Calculated properties

MgHgO2 in P63/mmc; DFT (PBEsol); unit cell volume (8 atoms): 106.3 Å³; volume per atom: 13.29 Å³
PdNi$_{3}$O$_{8}$ in R-3m; r2SCAN meta-GGA; unit cell volume (hexagonal axes, 36 atoms): 386.6 Å³
Rh$_{6}$FeMo$_{3}$ in P2$_{1}$/m; r2SCAN meta-GGA; conventional cell volume: 280.2 Å³; number of formula units Z: 2
VAgO$_{3}$ in I4$_{1}$; r²SCAN+U; cell volume V: 488.4 Å³; number of formula units Z: 8
Y2GaAl2N5 in R3m; DFT (PBEsol); cell volume (hexagonal axes): 403.3 Å³; number of atoms in the cell: 30
C8H8Br4 in P21/c; HSE06+D3; volume of the unit cell (40 atoms): 554.3 Å³; volume per atom: 13.86 Å³
C23H11F5Te2S2 in P-1; rVV10; unit cell volume (Z = 2): 1053 Å³
MoSeTe in R3m; MACE-MPA-0+D3(BJ) (machine-learned potential); volume of the unit cell (hexagonal axes): 199.0 Å³; number of formula units Z: 3
rock-salt TiN in Fm-3m; rSCAN; volume of the conventional unit cell: 75.76 Å³; number of formula units Z: 4
PdLaGeN in P4/nmm; r2SCAN meta-GGA; unit cell volume: 140.5 Å³; number of atoms in the cell: 8
Bi$_{3}$GaAg$_{3}$Sc in P6$_{3}$/mmc; r²SCAN+rVV10; unit cell volume: 382.6 Å³; number of atoms in the cell: 16
Sc$_{2}$CaTe$_{4}$ in P2/m; r²SCAN+rVV10; volume of the conventional unit cell: 218.0 Å³; number of formula units Z: 1
Hf$_{3}$ZrN$_{4}$ in R-3m; DFT (PBE); unit cell volume (hexagonal axes): 282.8 Å³; number of formula units Z: 3
HfY$_{2}$P$_{3}$ in I4/mmm; HSE06 hybrid DFT; unit cell volume (Z = 2): 249.0 Å³
Li$_{3}$SO$_{4}$F in P-43m; SevenNet-l3i5 (machine-learned potential); cell volume V (9 atoms): 92.88 Å³
GaZn$_{5}$ in P4/mmm; r2SCAN meta-GGA; unit-cell volume (6 atoms): 89.04 Å³